SnTe2 (Fd-3m)
functional: PBEsol
unit cell volume (Z = 16): 1449 Å³

La2CoAg (P4/mmm)
functional: PET-OMat-S (machine-learned potential)
unit cell volume: 98.78 Å³
number of formula units Z: 1
volume per atom: 24.69 Å³

YCrF6 (R-3)
functional: r2SCAN+U
unit cell volume (hexagonal axes, 24 atoms): 256.1 Å³

Fe4MnCoPt4Ni2 (P4mm)
functional: r2SCAN
unit cell volume: 158.0 Å³
number of formula units Z: 1

MoAu5 (Cmmm)
functional: BEEF-vdW
remark: not the ground state
unit cell volume: 221.4 Å³
number of atoms in the cell: 12
volume per atom: 18.45 Å³

Pb2MgSeTe2 (I4mm)
functional: PET-OMat-S (machine-learned potential)
unit cell volume (12 atoms): 370.3 Å³

YZnIn (P-6m2)
functional: r2SCAN
unit cell volume (Z = 1): 67.71 Å³

ZrInAl2 (P4/mmm)
functional: LDA
unit cell volume: 71.82 Å³
number of atoms in the cell: 4

Ba2PbS3 (P-3m1)
functional: r2SCAN
unit cell volume (6 atoms): 185.3 Å³
volume per atom: 30.88 Å³

LiAsSe2 (R3m)
functional: r2SCAN
unit cell volume (hexagonal axes, Z = 3): 253.7 Å³
volume per atom: 21.14 Å³

Cu (Fm-3m)
functional: LDA
unit cell volume (4 atoms): 43.57 Å³
volume per atom: 10.89 Å³

Pb3HfTi2O9 (Pmm2)
functional: PBEsol
unit cell volume: 197.6 Å³
number of formula units Z: 1